1. LiBF₄ (space group I-4, No. 82): PBE0 cell volume V (12 atoms) 191.9 Å³